{"formula": "Hf₃PdCoNiAl₃", "sg": "P6̄, no. 174", "xc": "PET-OMat-S (machine-learned potential)", "conventional cell volume (9 atoms) [Å³]": 145.6}
{"formula": "Sn₃O₂", "sg": "P2₁, no. 4", "xc": "r²SCAN+rVV10", "unit cell volume (Z = 16) [Å³]": 1690}
{"formula": "Ba₂SnF₆", "sg": "Immm, no. 71", "xc": "SevenNet-0 (machine-learned potential)", "cell volume [Å³]": 348.9, "number of formula units Z": 2}
{"formula": "MgAg₂SiS₄", "sg": "P4̄2m, no. 111", "xc": "r2SCAN", "unit cell volume [Å³]": 172.9, "number of atoms in the cell": 8}
{"formula": "BaAl₂HfO₆", "sg": "C2, no. 5", "xc": "r2SCAN", "unit-cell volume (40 atoms) [Å³]": 580.0}
{"formula": "Bi₂(TeO₃)₃", "sg": "P2₁/c, no. 14", "xc": "HSE06", "volume of the conventional unit cell [Å³]": 1021, "number of atoms in the cell": 56}
{"formula": "NdEr2O3Br3", "sg": "P-3m1", "xc": "r2SCAN", "volume of the unit cell [Å³]": 394.2, "number of atoms in the cell": 18}
{"formula": "Tl₂TiO₃", "sg": "C2/c, no. 15", "xc": "r²SCAN+U", "volume of the unit cell (Z = 8) [Å³]": 884.2, "volume per atom [Å³]": 18.42}
{"formula": "SiGe7", "sg": "P-4m2", "xc": "LDA", "volume of the unit cell (8 atoms) [Å³]": 172.1, "volume per atom [Å³]": 21.51}
{"formula": "KLiMgSiS4", "sg": "I-4", "xc": "r²SCAN+rVV10", "unit cell volume (16 atoms) [Å³]": 346.2}
{"formula": "SrIr₃Al₂", "sg": "P6/mmm, no. 191", "xc": "r2SCAN", "cell volume V (6 atoms) [Å³]": 105.8, "volume per atom [Å³]": 17.64}
{"formula": "NdYSc₂O₆", "sg": "I4̄m2, no. 119", "xc": "r2SCAN", "volume of the unit cell [Å³]": 311.8, "number of formula units Z": 2}
{"formula": "ZnInSnS4", "sg": "Imma", "xc": "r2SCAN", "unit cell volume (Z = 4) [Å³]": 618.0}
{"formula": "Zr₂CIn MAX phase", "xc": "SevenNet-0 (machine-learned potential)", "unit cell volume (Z = 2) [Å³]": 148.6}
{"formula": "Ge₄SSe₃", "sg": "Pmc2₁, no. 26", "xc": "rev-vdW-DF2", "unit cell volume [Å³]": 365.4, "number of formula units Z": 2}
{"formula": "B2 TiFe", "xc": "B3LYP", "conventional cell volume (Z = 1) [Å³]": 25.86}
{"formula": "Pd3Hg7", "sg": "Im-3m", "xc": "r2SCAN", "unit cell volume (40 atoms) [Å³]": 877.2, "volume per atom [Å³]": 21.93}
{"formula": "ScGe2SbS5", "sg": "P3m1", "xc": "r²SCAN+rVV10", "unit cell volume (9 atoms) [Å³]": 191.1}
{"formula": "Ba2NH", "sg": "P-3m1", "xc": "PBEsol", "volume of the unit cell [Å³]": 87.47, "number of formula units Z": 1, "volume per atom [Å³]": 21.87}
{"formula": "CsLaCdTe₃", "sg": "Cmcm, no. 63", "xc": "r2SCAN", "volume of the unit cell [Å³]": 984.2, "number of atoms in the cell": 24, "volume per atom [Å³]": 41.01}
{"formula": "InGa₂P₂As", "sg": "P1, no. 1", "xc": "HSE06", "unit cell volume [Å³]": 274.5, "number of atoms in the cell": 12, "volume per atom [Å³]": 22.88}
{"formula": "TlZnVO₄", "sg": "R3, no. 146", "xc": "r2SCAN", "conventional cell volume (hexagonal axes) [Å³]": 371.1, "number of formula units Z": 3}
{"formula": "Sc6Zn6In2Sn", "sg": "C2/m", "xc": "PBEsol", "volume of the conventional unit cell [Å³]": 560.6, "number of atoms in the cell": 30}
{"formula": "Ag6Al5InO12", "sg": "P-31m", "xc": "PBEsol", "unit cell volume [Å³]": 276.1, "number of formula units Z": 1}
{"formula": "CsGeTaS₅", "sg": "P1̄, no. 2", "xc": "PET-OMAD-S (machine-learned potential)", "volume of the unit cell [Å³]": 416.7, "number of formula units Z": 2}
{"formula": "Ga2GeS", "sg": "R-3m", "xc": "LDA", "cell volume V (hexagonal axes, 12 atoms) [Å³]": 211.0}
{"formula": "tetragonal AIS", "xc": "BEEF-vdW", "cell volume [Å³]": 415.2, "number of atoms in the cell": 16}
{"formula": "B1 rubidium chloride", "xc": "PBEsol", "unit-cell volume (8 atoms) [Å³]": 280.1}
{"formula": "K₂Hg₃Sn₂F₁₂", "sg": "C2/m, no. 12", "xc": "r2SCAN", "unit cell volume (38 atoms) [Å³]": 640.3}
{"formula": "InGaAl₂P₄", "sg": "R3m, no. 160", "xc": "GFN1-xTB (tight binding)", "cell volume V (hexagonal axes, 24 atoms) [Å³]": 545.6, "volume per atom [Å³]": 22.73}
{"formula": "LaAgSe2", "sg": "P21/c", "xc": "r2SCAN", "unit cell volume (16 atoms) [Å³]": 407.2, "volume per atom [Å³]": 25.45}
{"formula": "SnO", "sg": "Pmn21", "xc": "PET-OMat-S+D3(BJ) (machine-learned potential)", "volume of the unit cell [Å³]": 72.31, "number of atoms in the cell": 4}